{"compound": "SiGe", "space_group": "R3m", "system": "neutral Ge interstitial, 32-atom cell", "method": "PBE", "theoretical occupied-unoccupied gap [eV]": 0.000}
{"compound": "AgKO", "space_group": "Ibam, #72", "method": "the Bethe-Salpeter equation (on r2SCAN's bands)", "BSE-calculated electron–hole binding energy of the lowest-lying spin-singlet exciton [eV]": 0.480, "exciton singlet–triplet splitting [meV]": 204.6}